First-principles data

| compound | system | theory | charge-state +1 formation energy (E_F at the VB maximum) [eV] | charge-state -1 formation energy (E_F at the VB maximum) [eV] |
|---|---|---|---|---|
| β-PbTeO3 | hydrogen interstitial defect (H_i), at the chemical potential limit most favorable to the defect | r²SCAN with HSE06 band edges | -1.67 | 4.49 |